First-principles data

With PBE+D3(BJ), we obtain for trigonal zirconium selenide ZrSe2 in P-3m1, No. 164 a volume of the conventional unit cell (Z = 1) of 72.59 Å³.

Calculations on hexagonal Ti12CrAl3 intermetallic in P-6m2, No. 187 with DFT (r2SCAN) yield a unit cell volume (Z = 1) of 266.2 Å³.

With DFT (PBEsol), we obtain for orthorhombic tungsten arsenide WAs in Cmcm, No. 63 a unit cell volume (24 atoms) of 374.3 Å³.

Calculations on triclinic palladium titanium sulfide PdTiS2 in P-1, No. 2 with r²SCAN+rVV10 yield a volume of the unit cell of 1210 Å³ and a number of formula units Z of 18.

With r²SCAN+D3(BJ), we obtain for orthorhombic indium gallium aluminum antimonide In2GaAlSb4 in Pmm2, No. 25 a cell volume V of 252.7 Å³ and a number of formula units Z of 1.

With DFT (r2SCAN), we obtain for orthorhombic La2Ag2Au intermetallic in Amm2, No. 38 a volume of the unit cell of 259.4 Å³ and a number of atoms in the cell of 10.

Calculations on tetragonal Co2OSeI2 in P4mm, No. 99 with SevenNet-0 (machine-learned potential) yield a unit cell volume of 142.5 Å³ and a number of atoms in the cell of 6.

Calculations on monoclinic cobalt nickel boride CoNi2B3 in C2/m, No. 12 with DFT (r2SCAN) yield a unit-cell volume of 187.2 Å³ and a number of formula units Z of 4.